Simulation summary

Within DFT-r2SCAN, V<sub>2</sub>SiS<sub>4</sub> in Fd-3m, #227 is found to have a maximum local magnetic moment of 2.22 Bohr magnetons, a saturation magnetization of 0.00 T and an energy of the lowest non-ferromagnetic order relative to the ferromagnetic state of -187 meV per magnetic atom.
Ni<sub>2</sub>(AsO<sub>4</sub>)Cl in I4<sub>1</sub>/amd, #141 was studied in r2SCAN+U, where its maximum local magnetic moment equals 1.67 Bohr magnetons, its saturation magnetization equals 0.00 T and its energy of the lowest non-ferromagnetic order relative to the ferromagnetic state equals -17 meV per magnetic atom.
Within DFT-r2SCAN, SrMg<sub>2</sub>Au in Cmcm, #63 is found to have a Drude plasma frequency in the a direction of 4.9 eV, a plasma frequency along the b axis of 3.7 eV and a plasma frequency ω<sub>p</sub> along c of 4.2 eV.
SrPbMo2O8 in I-4 (-0.8% uniaxial strain along [001]) was studied in HSE06+BSE, where its lowest optically allowed excitonic transition energy equals 3.704 eV and its refractive index at 589 nm including excitonic effects equals 2.273.
PrFe<sub>4</sub>B<sub>4</sub> in P4<sub>2</sub>/n, #86 was studied in DFT-r2SCAN, where its bulk modulus B equals 156 GPa.
Within r2SCAN shifted to the HSE06 gap, RbKLi<sub>2</sub>S<sub>2</sub> in P4mm, #99 is found to have a direct optical absorption onset E<sub>onset</sub> at 1 μm⁻¹ of 4.00 eV, a calculated absorption onset relative to the band gap of 0.09 eV, a direct optical absorption onset E<sub>onset</sub> at 10 μm⁻¹ of 4.62 eV, a linear absorption coefficient (direct transitions, 589 nm) of 0.00 per μm and an ideal PCE at 0.5 μm absorber thickness (direct transitions only) of 0.0 %.
Ag2InGaO4 in Pnnm was studied in DFT-PBEsol, where its Voigt–Reuss–Hill shear modulus equals 39.43 GPa, its Young's modulus E in the Hill approximation equals 108.0 GPa, its isotropic Poisson ratio (VRH) equals 0.369, its longitudinal acoustic velocity (polycrystalline average) equals 5.109 km/s and its v<sub>t</sub> (polycrystal) equals 2.325 km/s.
Hf2ZrNi9 in P-3m1 was studied in DFT-PBEsol, where its bulk modulus B equals 199 GPa.
1L-MoSeS/1L-WSTe was studied in r2SCAN+rVV10 with HSE06 band edges (remark: unreliable, as it has next to no gap), where its conduction band offset E<sub>c</sub>(MoSeS) − E<sub>c</sub>(WSTe) equals -1.14 eV.
Within r2SCAN+rVV10, NaCl-type LiI(100) with a face-centered cubic Au(111) overlayer is found to have a minimum distance across the interface d<sub>min</sub> of 2.94 Å and an interfacial dipole of 0.814 eV.
Within r2SCAN+U, NpO(PO<sub>4</sub>) in Pnma, #62 is found to have an energy above hull (E<sub>hull</sub>) of 48 meV atom⁻¹ and a density ρ of 5.57 g/cm^3.
Within PET-OMAD-S (machine-learned potential), SrPd<sub>2</sub>SnP in I4mm, #107 (remark: without LO-TO splitting) is found to have a highest phonon wavenumber at q = 0 (without LO–TO splitting) of 257 cm⁻¹.
ordered Hg<sub>0.8</sub>Zn<sub>0.2</sub>Se in R3m, #160 was studied in HSE06+D3, where its total magnetic moment per atom equals 0.00 μ_B/atom.
Within DFT-r2SCAN, YIr<sub>2</sub>Ga<sub>5</sub> in Immm, #71 is found to have a ρλ along the worst axis of 19.4 ×10⁻¹⁶ Ω m².
FeVSe<sub>2</sub> in P-4m2, #115 (600 K) was studied in r2SCAN+rVV10, where its cutoff frequency for 50% of the phonon heat transport in 100 nm grains equals 59 cm⁻¹ and its cutoff frequency for 90% of the phonon heat transport in 100 nm grains equals 140 cm⁻¹.
Within r2SCAN+rVV10, P<sub>2</sub>Se<sub>3</sub> (diphosphorus triselenide) in P2<sub>1</sub>/c, #14 is found to have a bulk-to-shear modulus ratio of 1.55, a speed of longitudinal sound waves of 3.02 km/s, a transverse speed of sound of 1.78 km/s, a Debye velocity of 1.97 km/s, a Debye temperature of 200 K and a minimum phonon thermal conductivity of 0.43 W/(m·K).
tetragonal Nb<sub>3</sub>Si<sub>2</sub>(110)/orthorhombic Zn<sub>2</sub>SnO<sub>4</sub>(010) [spinel (110)] was studied in r2SCAN+rVV10 with HSE06 band edges (remark: this method failed a lab check: a barrier's change between two metals on one substrate), where its electron Schottky barrier equals -0.380 eV and its hole Schottky barrier equals 3.20 eV.
NaZnPuO<sub>5</sub> in C2/c, #15 was studied in DFT-r2SCAN, where its energy above hull (E<sub>hull</sub>) equals 96 meV atom⁻¹, its atomisation energy per atom equals 4.60 eV per atom, its density ρ equals 6.02 g/cm^3 and its spin-orbit-corrected formation energy per atom equals -2.178 eV per atom.
Within r2SCAN+U, NiSbO<sub>4</sub> in I4<sub>1</sub>md, #109 is found to have a ratio of absorption cross-section to particle volume for a small sphere suspended in water at wavelengths of 400 to 700 nm of 18 μm²/μm³ and a ratio of absorption cross-section to particle volume for a small sphere suspended in water at wavelengths of 700 to 1350 nm of 12 μm²/μm³.
Si on C's site in 4H-SiC in P63mc (site 2a at 0 0 0.19) was studied in DFT-HSE06, where its (+/0) level relative to the valence band maximum equals 0.33 eV and its (+/0) level's depth below the conduction band minimum equals 2.81 eV.
In the lab, CaMgB6O8(OH)6·3H2O (P2/c) shows a refractive index of 1.53 (hydroboracite, at 589 nm, anisotropic crystal). Within r2SCAN shifted to the HSE06 gap, hydroboracite (CaMgB<sub>6</sub>O<sub>8</sub>(OH)<sub>6</sub>·3H<sub>2</sub>O) is found to have a long-wavelength refractive index of 1.53, a high-frequency dielectric constant of 2.35, a refractive index at a wavelength of 589 nm of 1.54, an optical anisotropy Δn in the long-wavelength limit of 0.046, a birefringence at a wavelength of 589 nm of 0.046 and an Abbe number of 90.
Within DFT-r2SCAN, Sr4GaAl3 in Pmm2 is found to have a ratio of absorption cross-section to particle volume for a small sphere suspended in water at wavelengths of 400 to 700 nm of 25 μm²/μm³ and a ratio of absorption cross-section to particle volume for a small sphere suspended in water at wavelengths of 700 to 1350 nm of 8.0 μm²/μm³.
Within DFT-HSE06, Ag<sub>4</sub>Cu<sub>3</sub> (100) in I4mm, #107 (7.1-Å-thick slab) is found to have a calculated energy gap of 0.00 eV.
Within DFT-r2SCAN, Ca<sub>2</sub>GaRhO<sub>5</sub> in Cmc2<sub>1</sub>, #36 (300 K) is found to have a frequency at which the normalised accumulated lattice thermal conductivity reaches 50% of 88 cm⁻¹ and a frequency at which the normalised accumulated lattice thermal conductivity reaches 90% of 237 cm⁻¹.